- Ba$_{4}$KO$_{5}$Rb [P2/m]: r2SCAN+rVV10 cell volume V (22 atoms) 481.1 Å³
- Ge$_{4}$La$_{2}$SiV$_{3}$ [Ibam]: DFT (PBE) volume of the conventional unit cell (40 atoms) 774.4 Å³
- V3Cr2GaSn2 [I4/m]: DFT (r2SCAN) cell volume V (Z = 4) 523.8 Å³
- HfTiO4 [P21/m]: DFT (PBE) cell volume 142.0 Å³, number of atoms in the cell 12, volume per atom 11.83 Å³